Task: estimate the r2SCAN result for ScFeCo2 (Fm-3m).
Answer: shear modulus G 75 GPa and E 192 GPa

Task: estimate the HSE06 result for Cl on O's site in Cd3ZnO4 (Pmn21) (site 4b at 0.23 0.68 0.6) (remark: further charges may be stable).
Answer: transition level ε(+/0) measured from the VBM 1.29 eV and transition level ε(+/0) measured down from the CBM 0.01 eV

Task: estimate the HSE06 result for CsSbO(OH)4 (P-1).
Answer: calculated minimum direct energy gap 5.48 eV, calculated band gap with SOC 5.43 eV and calculated minimum vertical band gap in the presence of SOC 5.49 eV

Task: estimate the r2SCAN result for RbDyMgSe3 (Cmcm).
Answer: volume 30.1 A^3/atom

Q: What does r2SCAN+rVV10 and r2SCAN give for MgCd2Te3 (Cc)?
A: The electron polaron coupling constant α is 0.424, the E_b (electron polaron) is 9.8 meV, the electron-polaron mass m_pol is 0.15 m₀, the hole Fröhlich coupling constant is 0.938, the stabilisation energy of the hole polaron is 22 meV and the polaron effective mass m_p* (holes) is 0.78 m₀.

Task: estimate the r2SCAN result for Ba4SrCa (P2/m).
Answer: intraband plasma frequency 1.51 eV, v_F,rms 2.29 ×10⁵ m/s, lowest plasma frequency ω_p 1.29 eV and ω_p,max 1.79 eV

Task: estimate the LDA result for Ag3PO4 (Pnma).
Answer: calculated electronic band gap 0.16 eV

Q: What does r2SCAN give for Pb on AlGaN2(000-1)?
A: The interfacial energy per unit area (γ_int) is 1.40 J m⁻².

Q: What does r2SCAN+rVV10 give for Sb-121 Moessbauer spectrometry of Cs3SbS4 (Pnma)?
A: The Sb IS vs. InSb is 3.01 mm/s, the Sb Mössbauer quadrupole coupling constant e²qQ is 0.94 mm/s, the EFG tensor eigenvalue V_zz for Sb is -2.15 ×10²¹ V/m² and the EFG asymmetry parameter η at the Sb site is 0.77.

Task: estimate the r2SCAN+U result for Na2LaCeF8 (I-4m2).
Answer: volume 14.9 A^3/atom

Task: estimate the PBEsol result for MnCoP (Pnma).
Answer: mean spin polarization of the phonon-limited electrical conductivity 24 %, max. current spin polarization P_max over all directions (e–ph scattering only) 31 %, abs(mean current spin polarization), e–ph scattering only 24 % and phonon-limited resistivity along the most conductive direction at 300 K 43.05 μΩ cm

Task: estimate the r2SCAN result for Co3NiP4 (Pm).
Answer: minimum Co–P interatomic distance 2.17 Å and minimum Ni–P interatomic distance 2.22 Å

Q: What does the Bethe-Salpeter equation (on r2SCAN's bands) give for In3GaO6 (R-3)?
A: The E_b^BSE (lowest singlet exciton) is 0.185 eV, the energy difference ΔE between the first non-dark singlet state and the lowest singlet state is 185 meV and the singlet–triplet energy gap ΔE_ST is 7.7 meV.

Q: What does HSE06 give for a Te vacancy (VTe) in CaYCuTeSe2 (Cmcm) (remark: further charges may be stable)?
A: The transition level ε(2+/0) measured from the VBM is 0.52 eV and the transition level ε(2+/0) measured down from the CBM is 0.94 eV.

Task: estimate the r2SCAN+rVV10 result for C12H8Cl2MnN4 (P21/c).
Answer: m_h* along a 1.7 m₀

Q: What does r2SCAN+rVV10 give for polar orthorhombic ZrO2(110) covered by cubic Mo3Ge(100), fit 3?
A: The shortest distance across the interface is 1.97 Å and the dipole-induced potential shift at the interface is 1.36 eV.